{"compound": "MgAlCrO4", "space_group": "No. 74", "method": "r²SCAN+U", "Cr a-axis RMS displacement at 298 K [Å]": 0.055, "root-mean-square displacement of chromium atoms along b at 298 K [Å]": 0.054, "u_rms of Cr along c at 298 K [Å]": 0.054, "O a-axis RMS displacement at 298 K [Å]": 0.064, "root-mean-square displacement of oxygen atoms along b at 298 K [Å]": 0.064, "u_rms of O along c at 298 K [Å]": 0.063}
{"compound": "MnVF5", "space_group": "No. 15", "method": "r²SCAN+U", "Mn a-axis RMS displacement at 298 K [Å]": 0.084, "root-mean-square displacement of manganese atoms along b at 298 K [Å]": 0.091, "u_rms of Mn along c at 298 K [Å]": 0.117, "V a-axis RMS displacement at 298 K [Å]": 0.074, "root-mean-square displacement of vanadium atoms along b at 298 K [Å]": 0.082, "u_rms of V along c at 298 K [Å]": 0.080}
{"compound": "Hf(P2S6)2", "space_group": "I41/a", "method": "r²SCAN", "u_rms of Hf along c at 298 K [Å]": 0.082, "root mean square atomic displacement (Hf, ⊥ c, 298 K) [Å]": 0.125, "u_rms of P along c at 298 K [Å]": 0.097, "root mean square atomic displacement (P, ⊥ c, 298 K) [Å]": 0.134, "u_rms of S along c at 298 K [Å]": 0.122, "root mean square atomic displacement (S, ⊥ c, 298 K) [Å]": 0.161}
{"compound": "ordered ZnGeAs1.5P0.5", "space_group": "No. 5", "method": "r²SCAN", "Zn a-axis RMS displacement at 298 K [Å]": 0.104, "root-mean-square displacement of zinc atoms along b at 298 K [Å]": 0.103, "u_rms of Zn along c at 298 K [Å]": 0.104, "Ge a-axis RMS displacement at 298 K [Å]": 0.084, "root-mean-square displacement of germanium atoms along b at 298 K [Å]": 0.088, "u_rms of Ge along c at 298 K [Å]": 0.088}
{"compound": "calciborite (CaB2O4)", "space_group": "No. 56", "method": "r²SCAN", "O a-axis RMS displacement at 298 K [Å]": 0.085, "root-mean-square displacement of oxygen atoms along b at 298 K [Å]": 0.098, "u_rms of O along c at 298 K [Å]": 0.068}
{"compound": "BaMn(PO4)2", "space_group": "No. 147", "method": "r²SCAN+U", "u_rms of O along c at 298 K [Å]": 0.098, "root mean square atomic displacement (O, ⊥ c, 298 K) [Å]": 0.083}
{"compound": "paramontroseite VO2", "space_group": "Pnma", "method": "r²SCAN+U", "V a-axis RMS displacement at 298 K [Å]": 0.064, "root-mean-square displacement of vanadium atoms along b at 298 K [Å]": 0.063, "u_rms of V along c at 298 K [Å]": 0.072, "O a-axis RMS displacement at 298 K [Å]": 0.072, "root-mean-square displacement of oxygen atoms along b at 298 K [Å]": 0.070, "u_rms of O along c at 298 K [Å]": 0.079}
{"compound": "Sr2FeF7", "space_group": "No. 14", "method": "r²SCAN+U", "Sr a-axis RMS displacement at 298 K [Å]": 0.091, "root-mean-square displacement of strontium atoms along b at 298 K [Å]": 0.084, "u_rms of Sr along c at 298 K [Å]": 0.084, "Fe a-axis RMS displacement at 298 K [Å]": 0.078, "root-mean-square displacement of iron atoms along b at 298 K [Å]": 0.076, "u_rms of Fe along c at 298 K [Å]": 0.077}
{"compound": "Mg2In2SeS4", "space_group": "No. 164", "method": "r²SCAN+rVV10", "u_rms of Mg along c at 298 K [Å]": 0.120, "root mean square atomic displacement (Mg, ⊥ c, 298 K) [Å]": 0.116, "u_rms of In along c at 298 K [Å]": 0.119, "root mean square atomic displacement (In, ⊥ c, 298 K) [Å]": 0.109, "u_rms of Se along c at 298 K [Å]": 0.099, "root mean square atomic displacement (Se, ⊥ c, 298 K) [Å]": 0.100}
{"compound": "Ni2FeNbO6", "space_group": "No. 146", "method": "r²SCAN+U", "u_rms of Ni along c at 298 K [Å]": 0.069, "root mean square atomic displacement (Ni, ⊥ c, 298 K) [Å]": 0.066, "u_rms of Fe along c at 298 K [Å]": 0.067, "root mean square atomic displacement (Fe, ⊥ c, 298 K) [Å]": 0.065, "u_rms of Nb along c at 298 K [Å]": 0.058, "root mean square atomic displacement (Nb, ⊥ c, 298 K) [Å]": 0.060}
{"compound": "Ti2ZnN", "space_group": "P63/mmc", "method": "r²SCAN", "u_rms of Ti along c at 298 K [Å]": 0.062, "root mean square atomic displacement (Ti, ⊥ c, 298 K) [Å]": 0.057, "u_rms of Zn along c at 298 K [Å]": 0.067, "root mean square atomic displacement (Zn, ⊥ c, 298 K) [Å]": 0.121, "u_rms of N along c at 298 K [Å]": 0.070, "root mean square atomic displacement (N, ⊥ c, 298 K) [Å]": 0.059}
{"compound": "SrLaMnTaO6", "space_group": "No. 7", "method": "r²SCAN+U", "Mn a-axis RMS displacement at 298 K [Å]": 0.075, "root-mean-square displacement of manganese atoms along b at 298 K [Å]": 0.075, "u_rms of Mn along c at 298 K [Å]": 0.073, "Ta a-axis RMS displacement at 298 K [Å]": 0.060, "root-mean-square displacement of tantalum atoms along b at 298 K [Å]": 0.061, "u_rms of Ta along c at 298 K [Å]": 0.060}
{"compound": "SrZnCoF6", "space_group": "No. 163", "method": "r²SCAN+U", "u_rms of F along c at 298 K [Å]": 0.140, "root mean square atomic displacement (F, ⊥ c, 298 K) [Å]": 0.126}
{"compound": "HfZrGe2O8", "space_group": "I-4m2", "method": "r²SCAN", "u_rms of O along c at 298 K [Å]": 0.067, "root mean square atomic displacement (O, ⊥ c, 298 K) [Å]": 0.085}
{"compound": "Ca2ZnSnO5", "space_group": "No. 36", "method": "r²SCAN", "Ca a-axis RMS displacement at 298 K [Å]": 0.075, "root-mean-square displacement of calcium atoms along b at 298 K [Å]": 0.082, "u_rms of Ca along c at 298 K [Å]": 0.113, "Zn a-axis RMS displacement at 298 K [Å]": 0.075, "root-mean-square displacement of zinc atoms along b at 298 K [Å]": 0.079, "u_rms of Zn along c at 298 K [Å]": 0.089}
{"compound": "YSc(AsO4)2", "space_group": "No. 119", "method": "r²SCAN", "u_rms of Y along c at 298 K [Å]": 0.057, "root mean square atomic displacement (Y, ⊥ c, 298 K) [Å]": 0.065, "u_rms of Sc along c at 298 K [Å]": 0.067, "root mean square atomic displacement (Sc, ⊥ c, 298 K) [Å]": 0.075, "u_rms of As along c at 298 K [Å]": 0.052, "root mean square atomic displacement (As, ⊥ c, 298 K) [Å]": 0.066}
{"compound": "DySI", "space_group": "No. 59", "method": "r²SCAN+rVV10", "I a-axis RMS displacement at 298 K [Å]": 0.117, "root-mean-square displacement of iodine atoms along b at 298 K [Å]": 0.228, "u_rms of I along c at 298 K [Å]": 0.127}
{"compound": "CrTeSe4", "space_group": "C2/m", "method": "r²SCAN+rVV10", "Cr a-axis RMS displacement at 298 K [Å]": 0.108, "root-mean-square displacement of chromium atoms along b at 298 K [Å]": 0.080, "u_rms of Cr along c at 298 K [Å]": 0.080, "Te a-axis RMS displacement at 298 K [Å]": 0.117, "root-mean-square displacement of tellurium atoms along b at 298 K [Å]": 0.083, "u_rms of Te along c at 298 K [Å]": 0.087}
{"compound": "BaH2TeO2F4", "space_group": "No. 31", "method": "r²SCAN", "Ba a-axis RMS displacement at 298 K [Å]": 0.122, "root-mean-square displacement of barium atoms along b at 298 K [Å]": 0.111, "u_rms of Ba along c at 298 K [Å]": 0.123, "H a-axis RMS displacement at 298 K [Å]": 0.173, "root-mean-square displacement of hydrogen atoms along b at 298 K [Å]": 0.204, "u_rms of H along c at 298 K [Å]": 0.177}
{"compound": "Sr3EuRhO6", "space_group": "R-3c", "method": "r²SCAN", "u_rms of Sr along c at 298 K [Å]": 0.075, "root mean square atomic displacement (Sr, ⊥ c, 298 K) [Å]": 0.076, "u_rms of Eu along c at 298 K [Å]": 0.057, "root mean square atomic displacement (Eu, ⊥ c, 298 K) [Å]": 0.069, "u_rms of Rh along c at 298 K [Å]": 0.052, "root mean square atomic displacement (Rh, ⊥ c, 298 K) [Å]": 0.058}
{"compound": "Y3Cu4Si4", "space_group": "Immm", "method": "r²SCAN", "Y a-axis RMS displacement at 298 K [Å]": 0.066, "root-mean-square displacement of yttrium atoms along b at 298 K [Å]": 0.076, "u_rms of Y along c at 298 K [Å]": 0.065, "Cu a-axis RMS displacement at 298 K [Å]": 0.092, "root-mean-square displacement of copper atoms along b at 298 K [Å]": 0.082, "u_rms of Cu along c at 298 K [Å]": 0.101}
{"compound": "ZnSO4·H2O", "space_group": "C2/c", "method": "r²SCAN", "S a-axis RMS displacement at 298 K [Å]": 0.074, "root-mean-square displacement of sulfur atoms along b at 298 K [Å]": 0.083, "u_rms of S along c at 298 K [Å]": 0.083, "O a-axis RMS displacement at 298 K [Å]": 0.095, "root-mean-square displacement of oxygen atoms along b at 298 K [Å]": 0.115, "u_rms of O along c at 298 K [Å]": 0.114}
{"compound": "CaNi2O3(O2)", "space_group": "Pmmn", "method": "r²SCAN+U", "O a-axis RMS displacement at 298 K [Å]": 0.091, "root-mean-square displacement of oxygen atoms along b at 298 K [Å]": 0.085, "u_rms of O along c at 298 K [Å]": 0.094}
{"compound": "Zr3Ni4Sb2As2", "space_group": "No. 121", "method": "r²SCAN", "u_rms of Zr along c at 298 K [Å]": 0.066, "root mean square atomic displacement (Zr, ⊥ c, 298 K) [Å]": 0.064, "u_rms of Ni along c at 298 K [Å]": 0.074, "root mean square atomic displacement (Ni, ⊥ c, 298 K) [Å]": 0.073, "u_rms of Sb along c at 298 K [Å]": 0.073, "root mean square atomic displacement (Sb, ⊥ c, 298 K) [Å]": 0.061}
{"compound": "FeInF6", "space_group": "R-3", "method": "r²SCAN+U", "u_rms of Fe along c at 298 K [Å]": 0.081, "root mean square atomic displacement (Fe, ⊥ c, 298 K) [Å]": 0.088, "u_rms of In along c at 298 K [Å]": 0.082, "root mean square atomic displacement (In, ⊥ c, 298 K) [Å]": 0.089, "u_rms of F along c at 298 K [Å]": 0.123, "root mean square atomic displacement (F, ⊥ c, 298 K) [Å]": 0.119}
{"compound": "CaMgF4", "space_group": "No. 15", "method": "r²SCAN", "F a-axis RMS displacement at 298 K [Å]": 0.096, "root-mean-square displacement of fluorine atoms along b at 298 K [Å]": 0.099, "u_rms of F along c at 298 K [Å]": 0.100}
{"compound": "Ca5As4P4", "space_group": "No. 12", "method": "r²SCAN", "Ca a-axis RMS displacement at 298 K [Å]": 0.114, "root-mean-square displacement of calcium atoms along b at 298 K [Å]": 0.099, "u_rms of Ca along c at 298 K [Å]": 0.115, "As a-axis RMS displacement at 298 K [Å]": 0.093, "root-mean-square displacement of arsenic atoms along b at 298 K [Å]": 0.084, "u_rms of As along c at 298 K [Å]": 0.091}
{"compound": "Ba2Bi2Si4O13", "space_group": "No. 15", "method": "r²SCAN", "Ba a-axis RMS displacement at 298 K [Å]": 0.103, "root-mean-square displacement of barium atoms along b at 298 K [Å]": 0.095, "u_rms of Ba along c at 298 K [Å]": 0.086, "Bi a-axis RMS displacement at 298 K [Å]": 0.081, "root-mean-square displacement of bismuth atoms along b at 298 K [Å]": 0.087, "u_rms of Bi along c at 298 K [Å]": 0.077}
{"compound": "YbPdGa2", "space_group": "No. 63", "method": "r²SCAN", "Ga a-axis RMS displacement at 298 K [Å]": 0.101, "root-mean-square displacement of gallium atoms along b at 298 K [Å]": 0.106, "u_rms of Ga along c at 298 K [Å]": 0.086}
{"compound": "Mn2ZrSnO6", "space_group": "R3", "method": "r²SCAN+U", "u_rms of O along c at 298 K [Å]": 0.085, "root mean square atomic displacement (O, ⊥ c, 298 K) [Å]": 0.076}
{"compound": "Hf3Al2", "space_group": "P42/mnm", "method": "r²SCAN", "u_rms of Hf along c at 298 K [Å]": 0.083, "root mean square atomic displacement (Hf, ⊥ c, 298 K) [Å]": 0.073, "u_rms of Al along c at 298 K [Å]": 0.081, "root mean square atomic displacement (Al, ⊥ c, 298 K) [Å]": 0.075}
{"compound": "Mn2HfSe6", "space_group": "No. 12", "method": "r²SCAN+rVV10", "Mn a-axis RMS displacement at 298 K [Å]": 0.106, "root-mean-square displacement of manganese atoms along b at 298 K [Å]": 0.085, "u_rms of Mn along c at 298 K [Å]": 0.099, "Hf a-axis RMS displacement at 298 K [Å]": 0.115, "root-mean-square displacement of hafnium atoms along b at 298 K [Å]": 0.083, "u_rms of Hf along c at 298 K [Å]": 0.111}